According to DFT-r2SCAN, Ba₂HfNbTe₆ (P2₁/m) (remark: the magnetic order is undecided) has a largest atomic moment of 0.92 μB, a magnetisation of 0.04 T, a size of the spin polarisation at Fermi level of 86 % and a lead of parallel spins over the best other order of 0.0 meV per magnetic atom.
At the DFT-r2SCAN level, Fe₅CoGe₆ (P2/m) shows a largest atomic moment of 2.39 μB, a magnetisation of 0.00 T, a size of the spin polarisation at Fermi level of 0.00 % and a lead of parallel spins over the best other order of -29 meV per magnetic atom.
According to DFT-r2SCAN, Ba2IrHO3 (Immm) has a largest atomic moment of 0.20 μB, a magnetisation of 0.00 T, a size of the spin polarisation at Fermi level of 0.00 % and a lead of parallel spins over the best other order of -6 meV per magnetic atom.
According to r2SCAN+U, Ni₂WO₅ (P4mm) has a largest atomic moment of 1.64 μB, a magnetisation of 0.00 T, a size of the spin polarisation at Fermi level of 0.00 % and a lead of parallel spins over the best other order of -13 meV per magnetic atom.
At the r2SCAN+U level, Nb₅V₄O₁₂ (Pm) shows a largest atomic moment of 2.18 μB, a magnetisation of 0.24 T, a size of the spin polarisation at Fermi level of 100 % and a lead of parallel spins over the best other order of -90 meV per magnetic atom.
At the DFT-r2SCAN level, Nb₃TcO₁₀ (C2/m) shows a largest atomic moment of 1.12 μB, a magnetisation of 0.00 T and a lead of parallel spins over the best other order of -196.4 meV per magnetic atom.
According to DFT-r2SCAN, Cs₂CoSe₂ (Ibam) has a largest atomic moment of 2.33 μB, a magnetisation of 0.00 T and a lead of parallel spins over the best other order of -92 meV per magnetic atom.
At the r2SCAN+U+rVV10 level, Sr₂VCl₆ (C2/m) (remark: the magnetic order is undecided) shows a largest atomic moment of 2.52 μB, a magnetisation of 0.15 T and a lead of parallel spins over the best other order of 0.0 meV per magnetic atom.
At the r2SCAN+U level, Cr₃O₅ (P-1) shows a largest atomic moment of 2.41 μB, a magnetisation of 0.00 T and a lead of parallel spins over the best other order of -12 meV per magnetic atom.
At the DFT-r2SCAN level, GdCu₂AlCr₈S₁₆ (P-4m2) shows a largest atomic moment of 6.98 μB, a magnetisation of 0.00 T and a lead of parallel spins over the best other order of -5 meV per magnetic atom.
At the r2SCAN+rVV10 level, Mn₂VS₃ (Immm) shows a largest atomic moment of 4.24 μB, a magnetisation of 0.00 T and a lead of parallel spins over the best other order of -136 meV per magnetic atom.
At the DFT-r2SCAN level, Na5UO5 (C2/m) shows a largest atomic moment of 0.88 μB, a magnetisation of 0.00 T and a lead of parallel spins over the best other order of -2 meV per magnetic atom.
According to DFT-r2SCAN, Cr₅S₆ (C2/m) has a largest atomic moment of 3.29 μB, a magnetisation of 0.00 T, a size of the spin polarisation at Fermi level of 0.00 % and a lead of parallel spins over the best other order of -16 meV per magnetic atom. When Cr5S6 (P-31c) is measured, the ordered moment is 2.78 μB (for Cr, 4.2 K, Cr III site). When Cr5S6 (ordered NiAs type, P-31c) is measured, the saturation moment per atom is 0.05 μB (maximum value, in ferrimagnetic state above 158 K).
At the DFT-r2SCAN level, LiTi4O8 (Cm) (remark: the magnetic order is undecided) shows a largest atomic moment of 0.21 μB, a magnetisation of 0.08 T, a size of the spin polarisation at Fermi level of 99 % and a lead of parallel spins over the best other order of 8 meV per magnetic atom.
According to r2SCAN+rVV10, GeRu2O7 (C2/c) has a largest atomic moment of 0.99 μB, a magnetisation of 0.00 T and a lead of parallel spins over the best other order of -145 meV per magnetic atom.
According to DFT-r2SCAN, Y₄MnFe₃O₁₂ (P2₁/c) has a largest atomic moment of 3.80 μB, a magnetisation of 0.21 T and a lead of parallel spins over the best other order of -190 meV per magnetic atom.